r2SCAN predicts that tetragonal Ca₂Ag₄Zn₃Ga (P4̄m2) has a unit cell volume of 202.2 Å³, a number of atoms in the cell of 10 and a volume per atom of 20.22 Å³. r2SCAN+rVV10 gives TeSO (P-1) a unit cell volume of 539.8 Å³ and a number of atoms in the cell of 24. r2SCAN gives orthorhombic Sr₂RuIO₆ (Pmn2₁) a unit cell volume of 690.8 Å³ and a number of formula units Z of 4. r2SCAN predicts that TaV2C (Cmcm) has a unit cell volume (16 atoms) of 188.5 Å³. r2SCAN gives triclinic Co₂FeNi₆ (P1̄) a unit cell volume (9 atoms) of 96.41 Å³. r2SCAN+rVV10 predicts that YSbI6 (C2) has a unit cell volume (Z = 2) of 674.2 Å³. rev-vdW-DF2 gives monoclinic TlGaSe₂ (remark: it relaxed far from the starting structure) a unit cell volume of 1812 Å³, a number of atoms in the cell of 64 and a volume per atom of 28.31 Å³. MACE-MPA-0 (machine-learned potential) gives trigonal CdNiO₂ (P3m1) a unit cell volume of 57.96 Å³, a number of atoms in the cell of 4 and a volume per atom of 14.49 Å³. r2SCAN+U predicts that Ba8Mn13Ge3O40 (P2/m) has a unit cell volume (64 atoms) of 819.2 Å³. rVV10 gives monoclinic PbCu₂O₂ (C2/c) a unit cell volume of 315.4 Å³ and a number of atoms in the cell of 20. PET-OMat-S (machine-learned potential) gives CdHgMn2Te4 (P3m1) (remark: not the ground state) a unit cell volume of 274.8 Å³ and a number of atoms in the cell of 8. r2SCAN predicts that hexagonal YInCO (P6₃mc) has a unit cell volume (Z = 2) of 125.6 Å³ and a volume per atom of 15.70 Å³. SevenNet-0+D3(BJ) (machine-learned potential) predicts that Ga3AlN4 (Cm) has a unit cell volume of 179.4 Å³ and a number of formula units Z of 2. PBE predicts that WRuAl (P-62m) has a unit cell volume (9 atoms) of 136.3 Å³ and a volume per atom of 15.14 Å³. r2SCAN+rVV10 predicts that tetragonal Zn₅In₂Te₈ (I4̄m2) has a unit cell volume (Z = 2) of 919.8 Å³ and a volume per atom of 30.66 Å³. vdW-DF3-opt1 gives Nb4Cr (R-3m) a unit cell volume (hexagonal axes) of 245.4 Å³ and a number of formula units Z of 3. GAM predicts that tetragonal Cu₂HgTiS₄ (I4̄2m) has a unit cell volume (Z = 2) of 346.1 Å³. CHGNet 0.3.0 (machine-learned potential) predicts that antiperovskite Fe₃RhN (Pm3̄m) has a unit cell volume of 56.16 Å³ and a number of formula units Z of 1. PBEsol predicts that orthorhombic Al₄PAs₃ (Amm2) has a unit cell volume of 356.5 Å³, a number of formula units Z of 2 and a volume per atom of 22.28 Å³. PBE predicts that orthorhombic MnFe₂Pt₂Ni₇ (Pmmm) has a unit cell volume of 145.5 Å³ and a number of formula units Z of 1. MS-B86bl predicts that tetragonal ordered InAs₀.₇₅Sb₀.₂₅ (P4̄m2) has a unit cell volume (8 atoms) of 244.9 Å³ and a volume per atom of 30.62 Å³. HSEsol gives CuAu-ordered GaAlAs2 (P-4m2) a unit cell volume of 89.72 Å³, a number of formula units Z of 1 and a volume per atom of 22.43 Å³. PET-OMat-S (machine-learned potential) gives rhombohedral Ga₅N₂P₂Sb (R3m) a unit cell volume (hexagonal axes) of 556.1 Å³ and a number of formula units Z of 3. PBE gives InVC2 (R3m) a unit cell volume (hexagonal axes, Z = 3) of 169.2 Å³. SevenNet-0 (machine-learned potential) gives tetragonal Rh₃Cd₂In (P4/mmm) a unit cell volume (6 atoms) of 101.7 Å³. PBEsol predicts that sigma-Ni2P2O7 (P21/c) (remark: not the ground state) has a unit cell volume of 224.6 Å³, a number of formula units Z of 2 and a volume per atom of 10.21 Å³. optB86b-vdW gives rhombohedral Ba₄P₂I (R3̄m) a unit cell volume (hexagonal axes, Z = 3) of 908.7 Å³ and a volume per atom of 43.27 Å³. r2SCAN gives monoclinic Co₂SeS₃ (Pm) a unit cell volume of 90.96 Å³ and a number of formula units Z of 1. r2SCAN gives UCoBi2 (P4/nmm) a unit cell volume of 194.1 Å³ and a number of formula units Z of 2. PET-OMat-S (machine-learned potential) predicts that tetragonal CrCo₄ (I4/m) has a unit cell volume of 108.7 Å³, a number of formula units Z of 2 and a volume per atom of 10.87 Å³. r2SCAN+SOC predicts that monoclinic TiGeSi (C2/c) has a unit cell volume of 178.8 Å³ and a number of formula units Z of 4. EAM (force field) predicts that CoNi4Cu3 (Cmmm) has a unit cell volume (16 atoms) of 180.1 Å³.